Simulation summary

Crystal & Space group & System & Method & Remark & Result \\
\hline
Mg2B & R3m & - & r2SCAN & - & plasma energy ħω_p 5.92 eV; rms band velocity at the Fermi level 8.60 ×10⁵ m/s; product of resistivity and mean free path 13.1 ×10⁻¹⁶ Ω m²; minimum plasma frequency 5.13 eV; ħω_p (max) 6.28 eV; product of resistivity and electron mean free path along the most favourable axis 12.0 ×10⁻¹⁶ Ω m² \\
LaAs$_{2}$ & P2$_{1}$/c & at 300 K & r2SCAN+rVV10 & - & median free path of the heat carriers 38 nm; median group velocity v$_{g}$ of the heat carriers 2.2 km/s; median τ of heat-carrying phonons 15 ps \\
Mg$_{3}$Ir$_{2}$In$_{3}$ & P-62m & - & r2SCAN & - & partial DOS of Ir 5d states at E$_{F}$ per eV and Ir atom 0.45; partial DOS of In 5s states at E$_{F}$ per eV and In atom 0.097; partial DOS of In 5p states at E$_{F}$ per eV and In atom 0.43 \\
ordered CuIn$_{0.5}$Al$_{0.5}$SeS & C2 & - & r2SCAN & signs depend on the cell's orientation & piezoelectric coefficient d$_{34}$ 3.8 pC/N; piezoelectric coefficient d$_{36}$ -0.6 pC/N \\
BaLaCuO$_{2}$(BO$_{3}$) & P4bm & - & r2SCAN and HSE06 & - & static k value 16.2 \\
Ti$_{2}$AgAl$_{3}$ & R-3m & - & EAM (force field) & doubtful: it relaxed to a cell whose proportions differ from the given one's by over 8% & volume 17.6 Å3/atom \\
MgCrAs$_{2}$O$_{7}$ & P2$_{1}$/c & - & r2SCAN+U shifted to the HSE06 gap & - & lowest photon energy with direct absorption coefficient α$_{dir}$ ≥ 1 μm⁻¹ 3.49 eV; computed blueshift of the absorption onset from the bandgap 0.73 eV; lowest photon energy with direct absorption coefficient α$_{dir}$ ≥ 10 μm⁻¹ 6.42 eV; coefficient of direct absorption for 589 nm light 0.00 per μm; ideal solar cell efficiency for a 0.5 μm thick absorber with direct absorption only 2.0 % \\
Rb$_{2}$NaCoF$_{6}$ & Immm & - & r2SCAN+U & - & average electron effective mass 31.00 m₀ \\